First-principles data

When monoclinic SrSc2Si3O10 (space group P2_1/m) (300 K) is calculated with r2SCAN meta-GGA, the frequency ω at which the normalized cumulative κ_L reaches 50% is 69 cm-1 and the frequency ω at which the normalized cumulative κ_L reaches 90% is 233 cm-1.
We ran r²SCAN+rVV10 on NbSe2Br2 (space group C2/m) (at 600 K) and found that its frequency ω at which the normalized cumulative κ_L reaches 50% is 35 cm-1 and its frequency ω at which the normalized cumulative κ_L reaches 90% is 73 cm-1.